Computed values

monoclinic Li2Ni3IrO8 [C2/m] / r2SCAN+U / magnetic moment 0.07 μB/atom
tetragonal SrFe2Se4 [I4/m] / r2SCAN+rVV10 / magnetic moment 0.00 μB/atom
triclinic LiMgBO3 (lithium magnesium borate) [P-1] / r2SCAN / magnetic moment 0.00 μB/atom
triclinic Ba2N3 [P-1] / r2SCAN+rVV10 (remark: the magnetic order is undecided) / magnetic moment 0.10 μB/atom
langasite-type Ba3Zn3(TeO6)(PO4)2 / HSE06 / magnetic moment 0.00 μB/atom
orthorhombic CdClF [Pnma] / r2SCAN+D4 / magnetic moment 0.00 μB/atom
rhombohedral Li3FeF6 (lithium hexafluoroferrate) [R3] / r2SCAN+U (remark: the magnetic order is undecided) / magnetic moment 0.00 μB/atom
orthorhombic CeRuRh [Imma] / r2SCAN / magnetic moment 0.00 μB/atom